thulium rhodium boride (TmRh₃B) [Pm3̄m, No. 221] | r²SCAN | strongest Raman line efficiency: 0 ×10⁻⁹ per cm per sr | total Raman efficiency: 0 ×10⁻⁹ per cm per sr